Calculated properties

| Crystal | Symmetry | Method | Volume [Å³ per atom] |
|---|---|---|---|
| Y2NiPt4Ga3 | P-4m2 | DFT (r2SCAN) | 17.8 |